DFT results

[mBEEF] Zr2Si2TeSe in P4mm (remark: doubtful: it relaxed to a cell whose proportions differ from the given one's by over 8%): atomic volume = 23 Å³ per atom
[DFT-r2SCAN] monoclinic Ga4 La3 Zn2 in C2/m, no. 12: gallium 4s occupation number per atom = 1.2, centroid of the occupied Ga 4s PDOS (E_F = 0) = -6.18 eV, gallium 4p occupation number per atom = 2.5, centroid of the occupied Ga 4p PDOS (E_F = 0) = -1.80 eV